Simulation summary

PBEsol gives Ba₂AlIn₃Se₄Te₄ (Pm) a volume of the conventional unit cell of 465.6 Å³ and a number of formula units Z of 1.
optB86b-vdW gives La₂AgSi (Fm3̄m) a volume of the conventional unit cell of 416.1 Å³ and a number of atoms in the cell of 16.
SevenNet-0 (machine-learned potential) predicts that CrVO3 (R3) has a volume of the conventional unit cell (hexagonal axes) of 315.5 Å³ and a number of atoms in the cell of 30.
r2SCAN+rVV10 gives InNbRuS₅ (Pm) a volume of the conventional unit cell (Z = 2) of 318.2 Å³ and a volume per atom of 19.89 Å³.
PBEsol predicts that disilver selenide (Pn3̄m) has a volume of the conventional unit cell of 175.0 Å³, a number of formula units Z of 2 and a volume per atom of 29.16 Å³.
r2SCAN predicts that Na₄CuMn₅O₁₀ (P1̄) has a volume of the conventional unit cell (20 atoms) of 212.0 Å³ and a volume per atom of 10.60 Å³.
LDA predicts that ZrHfO₄ (I4̄m2) has a volume of the conventional unit cell of 165.0 Å³, a number of atoms in the cell of 12 and a volume per atom of 13.75 Å³.
r2SCANh predicts that Sr₂BaBN₃ (P4/mmm) has a volume of the conventional unit cell (7 atoms) of 133.3 Å³.
GFN1-xTB (tight binding) gives InGa5Al2N8 (Cm) a volume of the conventional unit cell of 425.1 Å³ and a number of atoms in the cell of 32.
PBEsol predicts that Au₈In₂Sb (C2/m) has a volume of the conventional unit cell of 426.7 Å³, a number of atoms in the cell of 22 and a volume per atom of 19.40 Å³.
PBEsol+D3(BJ) gives AgLi2LaP2 (P-3m1) a volume of the conventional unit cell (6 atoms) of 100.5 Å³.
r2SCAN predicts that YPdGa2Al (I-4m2) has a volume of the conventional unit cell (Z = 2) of 181.1 Å³.
r2SCAN predicts that Mg₃HfTi₂Cu₆ (Cmmm) has a volume of the conventional unit cell (Z = 2) of 367.5 Å³.
r2SCAN+D4 predicts that LuCo₃ (R3̄m) has a volume of the conventional unit cell (hexagonal axes) of 500.0 Å³, a number of atoms in the cell of 36 and a volume per atom of 13.89 Å³.
PET-OMAD-S (machine-learned potential) gives PbSi3 (Fmm2) a volume of the conventional unit cell of 409.6 Å³, a number of formula units Z of 4 and a volume per atom of 25.60 Å³.
r2SCAN gives Ba₃TaTi₂O₉ (P3̄m1) a volume of the conventional unit cell of 196.9 Å³ and a number of atoms in the cell of 15.